Simulation summary

[PBE] ZnMn2Se4 (space group Fd-3m): magnetic moment = 7.88 μB/formula unit
[r2SCAN+U] NaNi2O4 (space group P2/m) (remark: the magnetic order is undecided): net moment = 1.00 μB/formula unit
[r2SCAN+rVV10] CaBr2·2H2O (space group C2/m): total magnetic moment = 0.00 μB per formula unit
[r2SCAN] CaCoAsH (space group P4/nmm): net magnetic moment = 0.00 μB per formula unit